Calculations on Cd5Se2Te3 in R3m with GGA-PBEsol yield a conventional cell volume (hexagonal axes) of 952.5 Å³ and a number of formula units Z of 3.